Calculated properties

r2SCAN predicts that Sr2TiRh4As3 in P-4m2 has an E_hull of 85 meV/atom, a cohesive energy (E_coh) of 4.74 eV per atom, a D(E_F) of 0.53 per eV per atom, a γ_bare of 12.4 mJ/(mol K²) and a crystallographic density D_x of 7.69 g/cm3.
r2SCAN gives SrRh4As12 in #204 an E_hull of 47 meV/atom, a cohesive energy (E_coh) of 3.97 eV per atom, a D(E_F) of 0.54 per eV per atom, a γ_bare of 21.6 mJ/(mol K²) and a crystallographic density D_x of 7.29 g/cm3.
PBEsol+DMFT predicts that HfNb3O8 in #166 has a Sommerfeld coefficient γ of 54.16 mJ/(mol K²).
r2SCAN gives Ta6NbRu5 in #71 an E_hull of 25 meV/atom, a cohesive energy (E_coh) of 7.51 eV per atom, a D(E_F) of 0.69 per eV per atom, a γ_bare of 19.6 mJ/(mol K²), a crystallographic density D_x of 14.59 g/cm3 and a SOC-corrected formation energy of -0.382 eV per atom.
r2SCAN predicts that Ca3Cr3N5 in #2 has an E_hull of 110 meV/atom, a cohesive energy (E_coh) of 4.61 eV per atom, a D(E_F) of 0.23 per eV per atom, a γ_bare of 5.8 mJ/(mol K²) and a crystallographic density D_x of 3.93 g/cm3.
PBEsol predicts that Hf2N2S in P-3m1 has a lowest zone-center optical phonon frequency (negative if imaginary) of 120.5 1/cm, a directionally averaged linear coefficient of thermal expansion (CTE) at room temperature of 6.558 ×10⁻⁶ K⁻¹, a basal-plane linear expansion coefficient α_⊥ at room temperature of 5.040 ×10⁻⁶ K⁻¹, an α_c at room temperature of 9.594 ×10⁻⁶ K⁻¹, a Grüneisen coefficient at a temperature of 300 K of 1.517 and a heat capacity at room temperature under constant pressure of 98.40 J/(mol K).
PBEsol+DMFT predicts that TaNbNi in #69 has a Sommerfeld coefficient γ of 9.423 mJ/(mol K²).
r2SCAN+rVV10, harmonic, at constant volume gives In3Se2 in #166 a molar heat capacity at constant volume at 298 K (harmonic, r²SCAN) of 122.5 J/(mol K).